[r2SCAN] triclinic BiYCaSrO6 [No. 2]: Sr RMS displacement per axis at 298 K = 0.082 Å, Ca RMS displacement per axis at 298 K = 0.103 Å, Y RMS displacement per axis at 298 K = 0.066 Å, Bi RMS displacement per axis at 298 K = 0.057 Å, O RMS displacement per axis at 298 K = 0.096 Å
[r²SCAN+rVV10] Ag3TaSe4 [P-43m], at 300 K: lattice contribution to the thermal conductivity = 1.7 W/m·K, lattice thermal conductivity κ_pure of isotopically pure material = 1.7 W/m·K, lattice thermal conductivity including grain-boundary scattering (100 nm grains) = 1.1 W/m·K, phononic thermal diffusivity = 1.3 mm²/s, constant-volume volumetric heat capacity ρc_v = 1.36 MJ/(m³ K), anharmonic phonon linewidth as a percentage of phonon frequency (weighted by heat capacity) = 2.7